Simulation summary

[r²SCAN] Mg9In2Ga (P4/mmm): n(In 5s) per atom summed over filled states = 1.7, In 5s-band center vs. EF (occupied states) = -5.60 eV, n(In 5p) per atom summed over filled states = 3.5, In 5p-band center vs. EF (occupied states) = -2.50 eV, n(Ga 4s) per atom summed over filled states = 1.7, Ga 4s-band center vs. EF (occupied states) = -6.08 eV